Computed values

1. KCsMg2As2 (P4mm): DFT (r2SCAN) lowest ω_opt(Γ) (< 0 if imaginary) 65.55 cm⁻¹, mean phonon thermal conductivity κ_ph at a temperature of 300 K 2.599 W/(m·K), in-plane (⊥ c) lattice thermal conductivity at room temperature 3.555 W/(m·K), lattice thermal conductivity parallel to c (300 K) 0.686 W/(m·K), average lattice thermal conductivity of the isotopically pure crystal at room temperature 2.626 W/(m·K)
2. CaBrCl (P3m1): r²SCAN+rVV10 electron band mass 0.95 m₀
3. Cu2MoO3 (Pm): DFT (r2SCAN) ρ 5.70 g cm⁻³, E_compound − E_competing phases 48 meV atom⁻¹, cohesive energy of the solid 4.99 eV/atom, density of states at the Fermi level 0.15 per eV per atom
4. IrRhMg2O8 (Cmmm), calculated at 600 K: DFT (r2SCAN) median group velocity of heat-carrying phonons along the direction of lowest thermal conductivity 2.4 km/s, median heat-carrier lifetime in the least thermally conductive direction 7.0 ps
5. CaSrBa2Se4 (P2/m), neutral missing selenium atom (VSe) (next to 3 Ba, 1 Ca and 2 Sr), 32-atom supercell: DD-r²SCANH (remark: doubtful: the k-mesh, or the interpolation on it, may be too coarse) computed largest energy gap near the Fermi level 2.662 eV, computed energy gap between occupied and unoccupied states 0.695 eV
6. CuPdHf2 (P4/mmm): DFT (r2SCAN) ρλ product along the least favorable axis 10.1 ×10⁻¹⁶ Ω m²
7. Al28.57Mg14.29O57.14 glass (at.%), yttrium dopant on an aluminum site (YAl): hybrid DFT (HSE06) (remark: this method failed its lab check; a learned potential made the glass; the carrier often lies away from the defect) σ of ε(+1/0) − E_VBM over sites 0.34 eV
8. Sc2Mg2Te5 (C2/m): DFT (r2SCAN) cell volume per atom 28.7 Å^3/atom
9. L21 InCu2Er: DFT (r2SCAN) bulk modulus B_0 99 GPa
10. Ga2AuAgO4 (P-6m2), calculated at 600 K: DFT (r2SCAN) median mean free path of heat carriers 18 nm, median phonon group velocity (heat-carrying modes) 3.0 km/s, κ-weighted median phonon relaxation time 6.2 ps
11. Bi3Ba2 (Pnna): r²SCAN+rVV10 free-carrier plasma frequency 2.56 eV, square root of the mean-square Fermi velocity 5.70 ×10⁵ m/s, electrical resistivity times electron MFP 46.0 ×10⁻¹⁶ Ω m², lowest plasma frequency ω_p 1.15 eV, maximum plasma energy ħω_p 3.05 eV, resistivity–mean free path product along the best axis 33.2 ×10⁻¹⁶ Ω m²
12. Sr3Ni2Cu2As4 (P-3m1): DFT (r2SCAN) Sr 4d partial density of states at the Fermi level per eV per Sr atom 0.23, Ni 3d partial density of states at the Fermi level per eV per Ni atom 0.70, Cu 3d partial density of states at the Fermi level per eV per Cu atom 0.11, As 4s partial density of states at the Fermi level per eV per As atom 0.016, As 4p partial density of states at the Fermi level per eV per As atom 0.35
13. InZn9Ag2 (R-3m): DFT (r2SCAN) (remark: metallic, and in good metals electrons carry most of the heat) bulk-to-shear modulus ratio 4.98, speed of longitudinal sound waves 3.64 km/s, v_t 1.45 km/s, average elastic wave velocity v_m 1.64 km/s, Debye temperature 195 K, κ_ph,min 0.58 W/(m·K)
14. PbRe3 (P4mm): DFT (PBEsol) enthalpy of formation 0.99 eV/atom
15. Sn5Rh3Ho2 (Cmc2_1): DFT (r2SCAN) ρ 9.83 g cm⁻³, E_compound − E_competing phases -16 meV atom⁻¹, density of states at the Fermi level 0.39 per eV per atom
16. Ba2Sc2B4O11 (C2/c), potassium dopant on a barium site (KBa): r²SCAN with HSE06 band edges (remark: further charges may be stable) ZPL (e⁻ capture at q = 0) 4.14 eV, relaxation energy E_rel (electron capture, initial charge 0) 1.40 eV, mean phonon energy of the q → q − 1 electron-capture transition with q = 0 85 meV, Huang–Rhys factor S (lower bound, electron capture, q = 0) 16.5, classical nonradiative multiphonon (NMP) barrier for electron capture in charge state 0 1.34 eV, peak photon energy emitted if electron capture by the 0 charge state is radiative 2.74 eV
17. BeZnP2 (Pca21), (111) surface: DFT (r2SCAN) (remark: may be polar) surface energy per unit area 0.79 J/m²
18. MoClI3 (P6_3mc): rev-vdW-DF2 cell volume per atom 40.2 Å^3/atom
19. largely disordered IrY/HfO2 interface: r²SCAN with HSE06 band edges (remark: a learned potential made the glass; doubtful) p-type barrier height 4.288 eV
20. BiAg3Se3 (R3c): r²SCAN+rVV10 electron band mass 0.40 m₀
21. Pt4Ir (R-3m): DFT (r2SCAN) CIE L* 91, CIE 1976 a* coordinate 0.00, CIELAB b* 3, chroma C* 3
22. Hf3InF15 (R-3c): DFT (r2SCAN) Fröhlich polaron constant α of conduction electrons 5.50, hole Fröhlich coupling constant 16.3, average LO phonon energy 59 meV
23. Ge43Te19Se38 glass (at.%): DFT (r2SCAN) (remark: a learned potential made the glass) low-frequency dielectric constant 17.387
24. Cu2BF7 (P-1): HSE06, on the structure from r²SCAN+U+rVV10 high-frequency relative permittivity 2.10
25. AlGaInAs3 (C222_1): DFT-LDA computed band gap 0.59 eV
26. AmLi6O6 (R-3m): DFT (r2SCAN) cell volume per atom 11.2 Å^3/atom
27. α-NaOH (Cmcm), electrons: HSE06+SOC Seebeck coefficient (1e+18 cm⁻³ doping, 300 K) -406 μV/K, Seebeck coefficient (1e+19 cm⁻³ doping, 300 K) -215 μV/K, Seebeck coefficient (1e+20 cm⁻³ doping, 300 K) -70 μV/K
28. interface of In0.8125Al0.1875As0.375P0.625 with InP on a (001) InP substrate: HSE06+SOC conduction band offset ΔE_c (positive if lower in In0.8125Al0.1875As0.375P0.625) -0.078 eV, valence band offset ΔE_v (positive if lower in InP) 0.097 eV, computed energy gap of In0.8125Al0.1875As0.375P0.625 1.365 eV, computed energy gap of InP 1.384 eV
29. UO5As (C2/c): r²SCAN+U formation energy relative to the convex hull 0.0 meV atom⁻¹, ρ 5.74 g cm⁻³
30. SrBi2InO6 (R3): DFT (r2SCAN) ρλ product along the least favorable axis 135 ×10⁻¹⁶ Ω m², current spin polarization -22 %
31. ScEu2SbO6 (Fm-3m): DFT (r2SCAN) formation energy relative to the convex hull 84 meV atom⁻¹, cohesive energy of the solid 5.69 eV/atom, ρ 7.19 g cm⁻³, formation enthalpy with spin-orbit coupling -2.882 eV/atom
32. Ge(SeO3)2 (Pa-3), interstitial O: r²SCAN with HSE06 band edges (+1/+2) level relative to the valence band maximum 0.34 eV, (+1/+2) level's depth below the conduction band minimum 4.75 eV, (0/+1) level relative to the valence band maximum 1.45 eV, donor ionization energy (0/+1) 3.64 eV, (−2/0) level relative to the valence band maximum 3.60 eV, (−2/0) level's depth below the conduction band minimum 1.50 eV